Q: What does PET-MAD-S 1.6 (machine-learned potential) give for LaCuSb2 (lanthanum copper antimonide) (space group No. 129)?
A: The unit cell volume is 199.6 Å³ and the number of formula units Z is 2.

Q: What does HSE06+D3 give for CuBSe2 (space group No. 33)?
A: The unit cell volume is 261.8 Å³, the number of atoms in the cell is 16 and the volume per atom is 16.36 Å³.

Task: estimate the PET-OMat-S (machine-learned potential) result for the Pt-Al-Ga compound Pt9Al2Ga (space group No. 164).
Answer: unit cell volume (12 atoms) 181.4 Å³

Task: estimate the PBEsol result for K2SeOF4 (space group No. 63).
Answer: unit cell volume 509.6 Å³ and number of atoms in the cell 32

Task: estimate the r2SCAN+U result for CoFeCrO4 (cobalt iron chromium oxide) (space group No. 91).
Answer: unit cell volume 296.2 Å³ and number of atoms in the cell 28

Task: estimate the HISS result for Sc2InO (space group R-3m).
Answer: unit cell volume (hexagonal axes, 12 atoms) 199.1 Å³ and volume per atom 16.59 Å³

Q: What does r2SCAN give for zircon-type thorium germanate?
A: The unit cell volume is 346.6 Å³ and the number of atoms in the cell is 24.

Q: What does r2SCAN give for the La-Rh compound LaRh5 (space group No. 74)?
A: The unit cell volume is 415.4 Å³, the number of atoms in the cell is 24 and the volume per atom is 17.31 Å³.

Task: estimate the PBE result for IrCoAl2 (space group I4/mmm).
Answer: unit cell volume (16 atoms) 205.1 Å³ and volume per atom 12.82 Å³

Task: estimate the r2SCAN result for BaAlCuAs2 (barium aluminum copper arsenide) (space group No. 119).
Answer: unit cell volume 221.1 Å³ and number of formula units Z 2

Task: estimate the r2SCAN+rVV10 result for Ti5Sn2S12 (titanium tin sulfide) (space group No. 12).
Answer: unit cell volume (38 atoms) 818.9 Å³ and volume per atom 21.55 Å³

Task: estimate the MACE-MPA-0 (machine-learned potential) result for barium calcium tungstate (Ba2CaWO6) (space group No. 87).
Answer: unit cell volume 309.7 Å³ and number of formula units Z 2

Task: estimate the r2SCAN+U result for BaMnGaF7 (barium manganese gallium fluoride) (space group No. 15).
Answer: unit cell volume 1067 Å³ and number of atoms in the cell 80

Task: estimate the MS-PBEl result for TiRu5Al4 (space group P4/mmm).
Answer: unit cell volume (10 atoms) 135.9 Å³ and volume per atom 13.59 Å³

Q: What does HSE06 give for MgAg2SiTe4 (space group I-42m)?
A: The unit cell volume is 501.4 Å³ and the number of formula units Z is 2.

Q: What does r2SCAN+rVV10 give for the V-Pt compound VPt3 (space group No. 194)?
A: The unit cell volume is 117.3 Å³, the number of formula units Z is 2 and the volume per atom is 14.67 Å³.